Simulation summary

Formula, Space group, System, Method, Result
HoHg3, P63/mmc, "(10-11) surface, ending in 2 Hg over HoHg", r2SCAN meta-GGA, outward displacement of the outermost Hg atoms relative to the slab centre -0.04 angstrom
δ-AuSn, -, "(0001) surface, top layer a half-occupied layer of Sn, then Au", r2SCAN meta-GGA, outward displacement of the outermost Sn atoms relative to the slab centre 0.03 angstrom
orthorhombic CaMgPb, "Pnma, No. 62", "(100) surface, top layer Ca, then Mg", r2SCAN meta-GGA, outward displacement of the outermost Ca atoms relative to the slab centre -0.30 angstrom
orthorhombic HfFeSi, "Pnma, No. 62", "(001) surface, top layer Hf, then Si", r2SCAN meta-GGA, outward displacement of the outermost Hf atoms relative to the slab centre -0.07 angstrom
monoclinic lithium hexatitanate, "C2/m, No. 12", "(110) surface, top layer O, then O and TiO", r2SCAN meta-GGA, outward displacement of the outermost O atoms relative to the slab centre -0.02 angstrom
CaF2-type nickel disilicide, -, "(111) surface, top layer Si, then Ni", r2SCAN meta-GGA, outward displacement of the outermost Si atoms relative to the slab centre -0.11 angstrom
orthorhombic MnTaV₂O₈, "Cmmm, No. 65", "(100) surface, top layer 2 O, then MnTaV₂O₄", r2SCAN meta-GGA, outward displacement of the outermost O atoms relative to the slab centre 0.13 angstrom